Computed values

When ordered AgSe0.5S0.5 in Cm is calculated with r²SCAN, the daylight transmission at 10 nm thickness is 45 %, the hyperbolic bandwidth is 0.23 eV and the mean interband ε″ (800–2500 nm) is 33. When CuNi in P4/nmm is calculated with r²SCAN, the daylight transmission at 10 nm thickness is 25 %, the hyperbolic bandwidth is 0.00 eV and the mean interband ε″ (800–2500 nm) is 38. We ran r²SCAN on copper disulphide in Pnnm and found that its daylight transmission at 10 nm thickness is 85 %, its hyperbolic bandwidth is 0.00 eV and its mean interband ε″ (800–2500 nm) is 9.0. When barium iridium trioxide in P63/mmc is calculated with r²SCAN, the daylight transmission at 10 nm thickness is 95 %, the hyperbolic bandwidth is 1.15 eV and the mean interband ε″ (800–2500 nm) is 0.14. When Y6CSe3S2 in C2/m is calculated with r²SCAN, the daylight transmission at 10 nm thickness is 72 %, the hyperbolic bandwidth is 0.07 eV and the mean interband ε″ (800–2500 nm) is 14. We ran r²SCAN on Ag7MgSr2 in P-4m2 and found that its daylight transmission at 10 nm thickness is 44 %, its hyperbolic bandwidth is 0.00 eV and its mean interband ε″ (800–2500 nm) is 35. We ran r²SCAN on Cu2TeSe in R3m and found that its daylight transmission at 10 nm thickness is 83 %, its hyperbolic bandwidth is 0.00 eV and its mean interband ε″ (800–2500 nm) is 13. When Sc2Y3S7 in Cm is calculated with r²SCAN, the daylight transmission at 10 nm thickness is 87 %, the hyperbolic bandwidth is 0.65 eV and the mean interband ε″ (800–2500 nm) is 3.2. When Ga2AgPd2Y in P-3m1 is calculated with r²SCAN, the daylight transmission at 10 nm thickness is 44 %, the hyperbolic bandwidth is 0.00 eV and the mean interband ε″ (800–2500 nm) is 28. We ran r2SCAN+rVV10 on YCaBa2Se4 in P2/m and found that its daylight transmission at 10 nm thickness is 94 %, its hyperbolic bandwidth is 0.00 eV and its mean interband ε″ (800–2500 nm) is 0.65. We ran r²SCAN on In2Sr3Ge2 in Immm and found that its daylight transmission at 10 nm thickness is 26 %, its hyperbolic bandwidth is 0.29 eV and its mean interband ε″ (800–2500 nm) is 10. We ran r²SCAN on 4H-metallic silver and found that its daylight transmission at 10 nm thickness is 55 %, its hyperbolic bandwidth is 0.00 eV and its mean interband ε″ (800–2500 nm) is 2.7.